Calculated properties

Task: estimate the GFN1-xTB (tight binding) result for monoclinic Zr<sub>4</sub>PSe<sub>5</sub> [C2/m].
Answer: unit-cell volume (Z = 2) 474.5 Å³ and volume per atom 23.73 Å³